According to DFT-r2SCAN, RhZr4Hf (space group C2/m, monoclinic) has a free-carrier plasma frequency of 3.02 eV, an rms band velocity at the Fermi level of 3.03 ×10⁵ m/s, an interconnect figure of merit ρλ of 18.0 ×10⁻¹⁶ Ω m², a minimum plasma frequency of 2.34 eV, a plasma frequency along the direction where it is highest of 3.58 eV and a product of resistivity and electron mean free path along the most favourable axis of 13.2 ×10⁻¹⁶ Ω m².